Computed values

Formula; Symmetry; Functional; Lowest zone-centre optic mode frequency (negative when imaginary) [cm⁻¹]
KGaGeSeS₃; P1; LDA; 53.15